At the DFT (r2SCAN) level, Ca3Ag5 (P-62m) shows a G of 19.7 GPa, a Young modulus of 52.3 GPa, a ν of 0.32, a density of 5.73 g/cm3, a B of 48.5 GPa and a universal elastic anisotropy (AU) of 0.35.
According to DFT (r2SCAN), PdPt₄S₈ (R3̄m) has an unscreened intraband plasma energy of 2.65 eV, a smallest eigenvalue of the unscreened plasma frequency tensor of 1.88 eV, a first (lowest) plasmon energy of 20.89 eV, an absorptance averaged over the solar spectrum in the opaque limit of 57 %, a VLT (10 nm film) of 35 % and a spectral extent of optical hyperbolicity of 0.00 eV.
According to r2SCAN+rVV10 with HSE06 band edges, Te vacancy in Ag2Ga2Te3Se (C2) (site 2a at 0 0.71 0) (remark: further charges may be stable) has a ZPL position for hole capture by a center of charge -2 of 0.70 eV, a Franck-Condon shift dFC for capture of a hole by a center of charge -2 of 0.11 eV, an average phonon energy for hole capture in charge state -2 of 17 meV, a Huang–Rhys factor (lower bound) for hole capture in the -2 charge state of 6.5, a classical barrier for nonradiative hole capture in charge state -2 of 0.78 eV and a vertical emission energy for radiative hole capture by the -2 state of 0.59 eV.
At the DFT (r2SCAN) level, a (100)-oriented surface of BaAu₂(SO₄)₄ (C2/m) (top layer 2 O, then S₂O₂) shows a surface energy of 0.20 J/m^2.
At the r2SCAN shifted to the HSE06 gap level, Li₂CaPuO₆ (R3̄) shows a theoretical offset of the absorption onset above the band gap of 0.02 eV, an E_onset (direct absorption, α = 10/μm) of 2.53 eV, an α at 589 nm (direct transitions only) of 0.00 per μm and a η_max of an ideal 0.5 μm thick solar cell (direct transitions only) of 11.7 %.
At the DFT (r2SCAN) level, Cs(NH₃)NH₂ (Pnma) shows an average Cs vibrational frequency ωav of 53 cm^-1, an average N vibrational frequency ωav of 395 cm^-1 and an average H vibrational frequency ωav of 1618 cm^-1.
According to DFT (r2SCAN), Ba₄YMg₅ (P4/mmm) has a 11 component of the elastic stiffness tensor in Voigt notation of 28.2 GPa, a 12 component of the elastic stiffness tensor in Voigt notation of 15.5 GPa, a 13 component of the elastic stiffness tensor in Voigt notation of 15.8 GPa, a 33 component of the elastic stiffness tensor in Voigt notation of 29.4 GPa, a 44 component of the elastic stiffness tensor in Voigt notation of 20.2 GPa and a 66 component of the elastic stiffness tensor in Voigt notation of 23.0 GPa.
According to PET-OMat-S (machine-learned potential), a (112̄0)-oriented surface of RuNi₂Cu₂ (R3̄m) (7.7 Å film) has a surface energy of 2.13 J/m^2.
According to DFT (r2SCAN), Ni11Ir (P-3m1) has a bulk elastic modulus of 227 GPa.
At the DFT (r2SCAN) level, PrNiGe2 (Cmcm) shows an interband ε2 averaged over 800–2500 nm of 23.
According to DFT (r2SCAN), a self-trapped hole in BeSnAsP (I212121) (remark: no self-trapped carrier was found) has a self-trapping energy of 0.00 eV.
According to DFT (r2SCAN), Sc₃Ni₂Si₄ (Pnma) (remark: metallic, and in good metals electrons carry most of the heat) has a ratio of bulk modulus to shear modulus of 1.63, a longitudinal speed of sound of 7.30 km/s, a vt of 4.24 km/s, an average speed of sound of 4.70 km/s, a Debye temperature of 564 K and a κL,min of 1.4 W/(m K).